First-principles data

1. HfZnAl2 [P4/mmm]: r²SCAN (remark: metallic, and in good metals electrons carry most of the heat) electron thermal conductivity ke at 300 K (WF law) 120 W/(m K), B/G ratio 1.34, speed of longitudinal sound waves 5.54 km s⁻¹, transverse acoustic velocity 3.39 km s⁻¹, average sound velocity 3.74 km s⁻¹, Debye temperature θD 439 K, minimum lattice thermal conductivity κ_min 1.1 W/(m K)
2. monoclinic NdB3O6 [#15], magnesium incorporated on the neodymium sublattice (MgNd), at the allowed chemical potentials that minimize its formation energy: r²SCAN with HSE06 band edges (remark: further charges may be stable) formation energy for EF in the middle of the band gap 0.95 eV